First-principles data

zinc iridium selenide (ZnIr₂Se₄) (space group Fd3̄m) by DFT-r2SCAN -> energy above the convex hull 25 meV atom⁻¹, E_coh 4.18 eV per atom, ρ 8.79 g/cm3, formation energy per atom including spin-orbit coupling -0.484 eV per atom
zinc nickel platinum oxide (ZnNiPtO₄) (space group Imma) by r²SCAN+U -> energy above the convex hull 0.0 meV atom⁻¹, ρ 8.29 g/cm3, formation energy per atom including spin-orbit coupling -1.212 eV per atom
CaAcAsTe (space group R3m) by r²SCAN+rVV10 -> energy above the convex hull 49 meV atom⁻¹, E_coh 4.71 eV per atom, ρ 5.96 g/cm3, formation energy per atom including spin-orbit coupling -1.799 eV per atom
TlRuH₂Cl₈ (space group P1̄) by r²SCAN+rVV10 -> energy above the convex hull 17 meV atom⁻¹, E_coh 2.82 eV per atom, ρ 3.60 g/cm3, formation energy per atom including spin-orbit coupling -0.789 eV per atom
Sr₃Fe₂TeO₉ (space group P3̄c1) by r²SCAN+U -> energy above the convex hull 0.0 meV atom⁻¹, ρ 5.78 g/cm3, formation energy per atom including spin-orbit coupling -2.350 eV per atom
CsBrO₃ (space group R3m) by DFT-r2SCAN -> energy above the convex hull 135 meV atom⁻¹, E_coh 2.80 eV per atom, ρ 4.30 g/cm3
fluorite NpO₂ by r²SCAN+U -> energy above the convex hull 0.0 meV atom⁻¹, ρ 11.11 g/cm3; vs measured: density = 11.1 g/cm³ (fluorite)
C₁₀H₂₀O₄ (space group P1̄) by r²SCAN+rVV10 -> energy above the convex hull 137 meV atom⁻¹, E_coh 4.33 eV per atom, ρ 1.31 g/cm3
SrMg5P4 (space group P-3m1) by DFT-r2SCAN -> energy above the convex hull 25 meV atom⁻¹, E_coh 3.35 eV per atom, ρ 2.60 g/cm3
C₁₀H₁₆Cl₂N₂O₄ (space group P2₁/c) by r²SCAN+rVV10 -> energy above the convex hull 262 meV atom⁻¹, E_coh 4.43 eV per atom, ρ 1.53 g/cm3
barium silver aluminum fluoride (BaAgAlF₆) (space group P312) by DFT-r2SCAN -> energy above the convex hull 62 meV atom⁻¹, E_coh 4.89 eV per atom, ρ 4.39 g/cm3
titanium platinum indium antimonide (Ti₂Pt₂InSb) (space group I4̄2d) by DFT-r2SCAN -> energy above the convex hull 0.0 meV atom⁻¹, E_coh 5.17 eV per atom, ρ 10.1 g/cm3, formation energy per atom including spin-orbit coupling -0.884 eV per atom
ruthenium osmium phosphide (RuOsP₄) (space group P2/m) by DFT-r2SCAN -> energy above the convex hull 0.0 meV atom⁻¹, E_coh 5.31 eV per atom, ρ 7.82 g/cm3, formation energy per atom including spin-orbit coupling -0.640 eV per atom
manganese oxide (MnO₂) (space group Fd3̄m) by r²SCAN+U -> energy above the convex hull 67 meV atom⁻¹, ρ 4.40 g/cm3; vs measured: MnO2 (pyrolusite, P42/mnm): density = 5.06 g/cm³ (single crystal)
Na₂Nb₂(P₂O₇)₃ (space group P6₃/m) by DFT-r2SCAN -> energy above the convex hull 0.0 meV atom⁻¹, E_coh 5.57 eV per atom, ρ 2.76 g/cm3
cesium cerium plutonium sulfide (Cs₃CePu₂S₆) (space group C2/m) by r²SCAN+rVV10 -> energy above the convex hull 1 meV atom⁻¹, E_coh 4.73 eV per atom, ρ 5.51 g/cm3, formation energy per atom including spin-orbit coupling -2.002 eV per atom